[r2SCAN+U] Co₂Ag₂GeO₆ in C2/m: number of electrons in occupied 4d states per Ag atom = 9.9, mean energy of the filled silver 4d states measured from the valence band edge = -2.16 eV, number of electrons in occupied 3d states per Co atom = 7.2, mean energy of the filled cobalt 3d states measured from the valence band edge = -2.19 eV, number of electrons in occupied 4s states per Ge atom = 0.6, mean energy of the filled germanium 4s states measured from the valence band edge = -7.74 eV